formula; symmetry; system; theory; remark; result
monoclinic LiYb2Cl5; C2/c; -; r²SCAN; -; "bulk over shear modulus 2.26; longitudinal sound speed 3.54 km/s; transverse sound speed 1.87 km/s; mean sound speed 2.09 km/s; Debye temperature 223 K; minimum lattice thermal conductivity 0.52 W/(m K)"
trigonal K2LiIrH6; P-3m1; -; r²SCAN; -; "quadrupole coupling size (Li) 0.305 MHz; highest NQR line (Li) 0.152 MHz; field gradient Vzz (H) 1.13 ×10²¹ V/m²; field gradient's asymmetry (H) 0.12; quadrupole coupling size (H) 0.078 MHz; highest NQR line (H) 0.061 MHz"
cubic Ti3TaN; Pm-3m; -; WC; -; density of states within about 0.4 eV of the Fermi level 0.673 states/eV per atom
trigonal PbBAsO5; P3_1; -; HSE06; -; "electronic permittivity 3.54; refractive index 1.88; birefringence 0.050; reflectance below the gap 0.094; electronic polarisability 11.2 Å³ per formula unit"
orthorhombic perovskite SrZrO3; Pnma; point defect Sr(Zr); r²SCAN with HSE06 band edges; further charges may be stable; "unpaired electrons (charge 0) 0.00; unpaired electrons (charge -1) 1; unpaired electrons (charge -2) 0.00"
monoclinic La4IrPt; C2/c; -; r²SCAN; -; "plasma frequency 2.78 eV; rms Fermi velocity 3.09 ×10⁵ m/s; resistivity times mean free path 21.0 ×10⁻¹⁶ Ω m²; lowest plasma frequency 2.44 eV; highest plasma frequency 3.04 eV; resistivity times mean free path along best axis 17.3 ×10⁻¹⁶ Ω m²"
monoclinic Tl2CmP2S7; C2/m; -; r²SCAN+rVV10; -; "electrons per atom (filled shells, P 3p) 2.9; electrons per atom (filled shells, S 3p) 4.5; band centre from the valence band top (filled shells, S 3p) -2.28 eV"
monoclinic La3Pd2Ge4; C2/m; ε_[010] = +1%, uniaxial; MVS; -; density of states within about 0.2 eV of the Fermi level 0.477 states/eV per atom